DFT results

Q: What does PW91 give for LaTiO2S (P4/mmm)?
A: The conventional cell volume is 76.85 Å³ and the number of atoms in the cell is 5.

Q: What does r2SCAN give for B<sub>3</sub>CN<sub>2</sub>Na (Amm2, no. 38)?
A: The conventional cell volume (14 atoms) is 156.9 Å³ and the volume per atom is 11.21 Å³.